With DFT (LDA), we obtain for BaCaAs2 (space group P-6m2) (+2% axial strain in the [1-100] direction) a lowest optical-branch frequency at the BZ center (negative for an imaginary mode) of 92.48 cm^-1.
With DFT-r2SCAN, we obtain for chalcopyrite LiGaSe2 a lowest optical-branch frequency at the BZ center (negative for an imaginary mode) of 76.11 cm^-1, a relative permittivity εr (electronic contribution, averaged over directions) of 5.331, an isotropically averaged refractive index n(λ → ∞) of 2.309 and an optical anisotropy Δn (ne − no) of 0.085.
With DFT-PBEsol, we obtain for ZnWN2 (space group P63/mmc) a lowest optical-branch frequency at the BZ center (negative for an imaginary mode) of 49.76 cm^-1.
With DFT-PBEsol, we obtain for Bi2GeO5 (space group Cmc2_1) a lowest optical-branch frequency at the BZ center (negative for an imaginary mode) of 60.96 cm^-1, a relative permittivity εr (electronic contribution, averaged over directions) of 5.433 and an isotropically averaged refractive index n(λ → ∞) of 2.331.
With DFT-r2SCAN, we obtain for BaAsO3 (space group Fm-3m) (remark: doubtful: two programs disagree under PBEsol) a lowest optical-branch frequency at the BZ center (negative for an imaginary mode) of -254.1 cm^-1.
Calculations on Sr5MgS6 (space group C2/m) (-2.4% axial strain in the [010] direction) with DFT-HSE06 yield a lowest optical-branch frequency at the BZ center (negative for an imaginary mode) of 90.64 cm^-1.
Calculations on AlAu3 (space group Pm-3m) with DFT-HSE06 yield a lowest optical-branch frequency at the BZ center (negative for an imaginary mode) of 44.87 cm^-1.
With PBEsol+D3(BJ), we obtain for CaAl2Te4 (space group I422) a lowest optical-branch frequency at the BZ center (negative for an imaginary mode) of 40.98 cm^-1.
Calculations on Sr2CrNbO6 (space group C2/m) (+3% axial strain in the [010] direction) with DFT-HSE06 (remark: not the ground state) yield a lowest optical-branch frequency at the BZ center (negative for an imaginary mode) of -48.85 cm^-1.
With DFT-r2SCAN, we obtain for Mg4STe3 (space group Cm) (biaxially strained by +2% in the (001) plane, cell otherwise fixed) a lowest optical-branch frequency at the BZ center (negative for an imaginary mode) of 48.61 cm^-1, a relative permittivity εr (electronic contribution, averaged over directions) of 4.751 and an isotropically averaged refractive index n(λ → ∞) of 2.180.
With MACE-MPA-0 (machine-learned potential), we obtain for Ba2PtPdGe4 (space group Amm2) a lowest optical-branch frequency at the BZ center (negative for an imaginary mode) of 23.96 cm^-1.
Calculations on CsRbCd2P2 (space group P4mm) (biaxial ε∥ = +0.8%, (001) plane) with DFT-HSE06 yield a lowest optical-branch frequency at the BZ center (negative for an imaginary mode) of 59.44 cm^-1.